DFT results

Q: What does PBE+D3(BJ) give for SnSSe [P3m1]?
A: The unit cell volume is 143.8 Å³ and the number of atoms in the cell is 6.